Simulation summary

We ran DFT-r2SCAN on HfTi (Cm) and found that its unit cell volume is 238.7 Å³, its number of formula units Z is 6 and its volume per atom is 19.89 Å³.
We ran DFT-PBEsol on Sc5ZrAu4 (P4/mmm) and found that its unit cell volume (Z = 1) is 196.3 Å³.
When K2AgF4 (C2/m) is calculated with optB88-vdW, the volume of the unit cell is 234.1 Å³ and the number of atoms in the cell is 14.
We ran r2SCAN+rVV10 on TlTe2 (Pnnm) and found that its conventional cell volume is 197.5 Å³ and its number of formula units Z is 2.
When Hf4VC5 (R-3m) is calculated with DFT-PBEsol, the cell volume V (hexagonal axes, 30 atoms) is 345.2 Å³.
We ran DFT-r2SCAN on Lu2InF7 (Cmmm) and found that its volume of the conventional unit cell is 326.4 Å³ and its number of formula units Z is 2.
We ran DFT-PBEsol on In5As4Sb (R3m) and found that its unit-cell volume (hexagonal axes) is 883.4 Å³ and its number of formula units Z is 3.
When Na2InScO4 (P-3m1) is calculated with DFT-PBE, the unit cell volume is 120.6 Å³ and the number of atoms in the cell is 8.